Simulation summary

DFT-r2SCAN gives KLiV<sub>2</sub>O<sub>6</sub> (space group C2/c) an energy above hull of 19 meV/atom, a cohesive energy of 5.41 eV/atom and a density of 2.65 g/cm³.

DFT-r2SCAN predicts that Ba<sub>2</sub>MgSeO<sub>6</sub> (space group Fm-3m) (at a temperature of 600 K) has a cubic forces at classical thermal displacements percent of harmonic of 19, a four phonon percent of heat carrying phonons scattering of 15 and a tunnelling percent of conductivity of 10.

PET-MAD-S 1.6 (machine-learned potential) gives ZnHfN<sub>2</sub> (space group R-3m) a lowest optical phonon at the zone centre (negative if imaginary) of 74.63 cm⁻¹.

DFT-r2SCAN gives Co<sub>2</sub>NiGe (space group I4/mmm) a site moments (Co) of 1.67 μB, a site moments (Ni) of 0.52 μB and a site moments (Ge) of -0.05 μB.

r2SCAN+rVV10 predicts that Cd (0001) on top of HfO<sub>2</sub> (101) (tetragonal zirconia type) has a spacing of 2.60 Å.

r2SCAN+rVV10 with HSE06 band edges gives I-42m Cu<sub>2</sub>HgSiTe<sub>4</sub> (001)/Pm-3m SrTiO<sub>3</sub> (100) a valence offset (film less substrate) of 1.70 eV and a conduction offset (film less substrate) of -0.942 eV.

r2SCAN+rVV10 with HSE06 band edges gives Ga vacancy in Ga2GeTe (space group I-42d) (in the growth that favours it most) (remark: further charges may be stable) a formation energy with Fermi level at valence band top (charge +1) of 2.34 eV, a formation energy with Fermi level at valence band top (charge -1) of 2.39 eV, a formation energy with Fermi level at valence band top (charge -2) of 3.00 eV and a formation energy with Fermi level at valence band top (charge -3) of 3.90 eV.

DFT-HSE06 gives ordered Al<sub>1.75</sub>In<sub>0.25</sub>O<sub>3</sub> (space group Pm) a theoretical smallest direct gap of 4.688 eV.

DFT-r2SCAN gives Nb<sub>12</sub>Pd<sub>3</sub>In (space group Pmmm) a colour CIELAB (L*) of 85, a colour CIELAB (a*) of 0.00, a colour CIELAB (b*) of 0.00 and a colour CIELAB (C*) of 0.00.

r2SCAN+rVV10 shifted to the HSE06 gap predicts that calcium tetrafluoroborate (space group C2/m) has a refractive index at 589 nm (along b) of 1.39, a refractive index at 589 nm (at 37° from a) of 1.40 and a refractive index at 589 nm (at 16° from c) of 1.41. When Ca(BF4)2 (Pbca) is measured, the refractive index is 1.36 (single crystal, at 589 nm, middle principal value).

r2SCAN+rVV10 with HSE06 band edges predicts that an I4/mmm Y<sub>2</sub>BiO<sub>2</sub> (103)/P-4m2 InGaP<sub>2</sub> (100) [zincblende (110)] stack (remark: this method failed a lab check: a barrier's change between two metals on one substrate) has an electron barrier of 1.21 eV and a hole barrier of 0.57 eV.

r2SCAN+rVV10 gives Bi<sub>2</sub>Si<sub>3</sub>O<sub>9</sub> (space group P6<sub>3</sub>/m) a volume of 13.5 Å³/atom.